DFT results

ordered Sn₀.₃₇₅Si₀.₁₂₅Ge₀.₅ (Amm2, No. 38) / MS-PBEl / unit cell volume (16 atoms): 435.3 Å³ / volume per atom: 27.21 Å³
Rb2ZrSe3 (C2/c) / HSEsol / unit cell volume: 811.7 Å³ / number of formula units Z: 4
EuCo₁₂C₆ (R3̄m, No. 166) / PBE+U / unit cell volume (hexagonal axes, 57 atoms): 552.3 Å³
Mg3Cd4SeTe6 (Cm) / PBEsol+D3 / unit cell volume (28 atoms): 887.8 Å³ / volume per atom: 31.71 Å³